First-principles data

formula & space group & functional & compression modulus [GPa] \\
\hline
monoclinic SrS4O13 & C2/c & r2SCAN & 27 \\